a-Si<sub>27.9</sub>B<sub>11.1</sub>Zr<sub>2</sub>O<sub>24.2</sub>N<sub>34.8</sub> | r²SCAN (remark: a learned potential made the glass) | ε<sub>s</sub>: 7.03
a-Se-Ge-In-Te (23 at.% Ge, 18 at.% In and 7 at.% Te, balance Se) | r²SCAN (remark: a learned potential made the glass) | ε<sub>s</sub>: 17.172
amorphous tantalum zirconium hafnium oxide (Zr/(Ta+Zr+Hf) = 0.3, Hf/(Ta+Zr+Hf) = 0.24) | r²SCAN (remark: a learned potential made the glass) | ε<sub>s</sub>: 19.284
amorphous aluminum silicon strontium oxide (Al<sub>0.64</sub>Si<sub>0.26</sub>Sr<sub>0.1</sub>O<sub>1.58</sub>) | r²SCAN (remark: a learned potential made the glass) | ε<sub>s</sub>: 7.166
amorphous Zr70Y22La8 oxide | r²SCAN (remark: a learned potential made the glass) | ε<sub>s</sub>: 22.765
amorphous lanthanum niobium yttrium oxide (La<sub>0.54</sub>Nb<sub>0.36</sub>Y<sub>0.1</sub>O<sub>1.86</sub>) | r²SCAN (remark: a learned potential made the glass) | ε<sub>s</sub>: 24.1
a-Te-As-Ge-Sb (29 at.% As, 22 at.% Ge and 10 at.% Sb, balance Te) | r²SCAN (remark: a learned potential made the glass) | ε<sub>s</sub>: 25.298
amorphous tin germanium indium zinc oxide (Sn<sub>0.62</sub>Ge<sub>0.16</sub>In<sub>0.11</sub>Zn<sub>0.11</sub>O<sub>1.835</sub>) | r²SCAN (remark: a learned potential made the glass) | ε<sub>s</sub>: 13.750
a-GeTe<sub>4</sub> | r2SCAN+rVV10 (remark: a learned potential made the glass) | ε(0): 33.1
a-HZO (Hf:Zr = 59:41) | r²SCAN (remark: a learned potential made the glass) | ε<sub>s</sub>: 20.5
a-IGTO (Sn:Ga:In = 37:35:28) | r²SCAN (remark: a learned potential made the glass) | ε<sub>s</sub>: 14.543
a-Si<sub>21.1</sub>Al<sub>20.2</sub>O<sub>31.1</sub>N<sub>27.6</sub> | r²SCAN (remark: a learned potential made the glass) | ε<sub>s</sub>: 8.341
a-S-Se-P (24 at.% Se and 13 at.% P, balance S) | r²SCAN (remark: a learned potential made the glass) | ε<sub>s</sub>: 5.753
a-Se-Te-Sb-Ge (27 at.% Te, 22 at.% Sb and 20 at.% Ge, balance Se) | r²SCAN (remark: a learned potential made the glass) | ε<sub>s</sub>: 25.147
a-S-Sb-Se-Ge (31 at.% Sb, 25 at.% Se and 11 at.% Ge, balance S) | r²SCAN (remark: a learned potential made the glass) | ε<sub>s</sub>: 19.844
amorphous Si43N31H26 at 2.597 g/cm³ | r²SCAN (remark: a learned potential made the glass) | ε<sub>s</sub>: 9.742